{"compound": "orthorhombic samarium chromite", "method": "r²SCANh", "energy of formation [eV per atom]": -3.24}
{"compound": "VO2F (vanadium dioxyfluoride)", "space_group": "Cc", "system": "evaluated at temperature T = 300 K", "method": "DFT (r2SCAN)", "cubic forces at classical thermal displacements percent of harmonic": 15, "four phonon percent of heat carrying phonons scattering": 10, "tunnelling percent of conductivity": 10}
{"compound": "Pb6Se5", "space_group": "C2/m", "method": "r²SCAN+rVV10", "energy of formation [eV per atom]": -0.50}
{"compound": "Mn2Fe(CN)6 (manganese ferrocyanide)", "space_group": "P-31m", "method": "DFT (r2SCAN)", "remark": "without LO-TO splitting", "top optical phonon [cm⁻¹]": 2142}
{"compound": "Li2GeSeS2", "space_group": "Cmc21", "method": "DFT (r2SCAN)", "mean Bader charge (Li) [e]": 0.89, "mean Bader charge (Ge) [e]": 1.29, "mean Bader charge (Se) [e]": -0.78, "mean Bader charge (S) [e]": -1.14}
{"compound": "YNi2B2", "space_group": "C2/c", "method": "DFT (r2SCAN)", "bulk modulus [GPa]": 173}
{"compound": "Au2Al2SSe3", "space_group": "C2", "method": "DFT-PBEsol", "lowest optical phonon at the zone centre (negative if imaginary) [cm⁻¹]": 35.55, "mean electronic relative permittivity": 8.635, "long-wavelength refractive index (mean over directions)": 2.939}
{"compound": "TiMn3", "space_group": "C2/m", "method": "DFT (r2SCAN)", "net moment [μB per atom]": 0.00}
{"compound": "Pd15AgBi4", "space_group": "P4/mmm", "method": "DFT (r2SCAN)", "nearest neighbours (Pd–Bi) [Å]": 2.77, "nearest neighbours (Pd–Ag) [Å]": 2.81, "nearest neighbours (Pd–Pd) [Å]": 2.81}
{"compound": "Ba2SnTcO6", "space_group": "P4/mmm", "method": "hybrid DFT (HSE06)", "net moment [μB per atom]": 0.00}
{"compound": "Ho2NiSn6", "space_group": "Cmmm", "method": "DFT (r2SCAN)", "density [g/cm³]": 8.51, "energy above competing phases [meV/atom]": -7, "states at Fermi level [per eV per atom]": 0.31}
{"compound": "AlCO4", "space_group": "P-3", "method": "r²SCAN+rVV10", "volume [Å³ per atom]": 14.8}
{"compound": "ReCo5", "space_group": "Pmmn", "method": "DFT (r2SCAN)", "density [g/cm³]": 11.96, "energy above competing phases [meV/atom]": 150, "cohesive energy [eV/atom]": 5.05, "states at Fermi level [per eV per atom]": 0.97}
{"compound": "tetragonal PdHg(110) covered by cubic Al(111)", "method": "r²SCAN+rVV10", "work of separation [J/m²]": 2.33, "shortest distance across [Å]": 2.43, "contact potential [eV]": -0.408}
{"compound": "LaPtAsO", "space_group": "P4/nmm", "method": "hybrid DFT (HSE06)", "theoretical band gap with spin-orbit coupling [eV]": 0.00}
{"compound": "AuZn2", "space_group": "Cmcm", "method": "DFT (r2SCAN)", "states at the Fermi level per eV per atom of its element (Au 5d)": 0.049, "states at the Fermi level per eV per atom of its element (Zn 3d)": 0.005}
{"compound": "BaCdPo2", "space_group": "Pnma", "system": "(111) surface", "method": "r²SCAN+rVV10", "surface energy [J/m²]": 0.50}
{"compound": "Au3Zn2", "space_group": "Fdd2", "method": "DFT (r2SCAN)", "unscreened plasma energy of free electrons [eV]": 6.45, "least unscreened plasma energy over polarisations [eV]": 6.14, "plasmonic quality −ε1/ε2 at 633 nm": 0.56, "sunlight absorbed by an opaque piece [%]": 28, "daylight through a 10 nm film [%]": 18, "width of hyperbolic range [eV]": 0.00}
{"compound": "Sr2CuWO6 (strontium copper tungstate)", "space_group": "C2/m", "method": "hybrid DFT (HSE06)", "theoretical least direct gap [eV]": 3.89, "theoretical band gap with spin-orbit coupling [eV]": 3.84}
{"compound": "La4NiGe2", "space_group": "P21/m", "method": "DFT (r2SCAN)", "electrons per atom (filled shells, La 5d)": 2.1, "band centre from the Fermi level (filled shells, La 5d) [eV]": -1.75, "electrons per atom (filled shells, La 4f)": 0.2, "band centre from the Fermi level (filled shells, La 4f) [eV]": -1.40, "electrons per atom (filled shells, Ni 3d)": 8.8, "band centre from the Fermi level (filled shells, Ni 3d) [eV]": -2.31}
{"compound": "SrErCuS3", "space_group": "Cmcm", "method": "DFT (r2SCAN)", "remark": "has imaginary modes", "most imaginary phonon frequency [cm-1]": -19, "highest phonon frequency [cm-1]": 310}
{"compound": "Y4InN3", "space_group": "P63/mmc", "method": "DFT (r2SCAN)", "remark": "metallic, and in good metals electrons carry most of the heat", "electronic thermal conductivity by Wiedemann Franz at 300 K [W/(m K)]": 25, "bulk over shear modulus": 1.48, "longitudinal sound speed [km/s]": 6.13, "transverse sound speed [km/s]": 3.65, "mean sound speed [km/s]": 4.04, "Debye temperature [K]": 460, "minimum lattice thermal conductivity [W/(m K)]": 1.1}
{"compound": "TlCuPaTe4", "space_group": "P21/m", "method": "hybrid DFT (HSE06)", "theoretical band gap with spin-orbit coupling [eV]": 0.00}
{"compound": "InSbO4", "space_group": "P21/c", "method": "GAM", "remark": "doubtful", "mean electronic relative permittivity": 4.337, "long-wavelength refractive index (mean over directions)": 2.083}